Calculated properties

crystal, symmetry, theory, energy above the ground-state hull [meV/atom], density of states at the Fermi energy [per eV per atom], Sommerfeld parameter γ from the bare DOS at E_F [mJ/(mol K²)], calculated density [g/cm3], formation energy per atom including spin-orbit coupling [eV atom⁻¹]
Sr₂FePtO₆, C2/m, r²SCAN+U, 0.0, 0.39, 9.3, 7.11, -2.047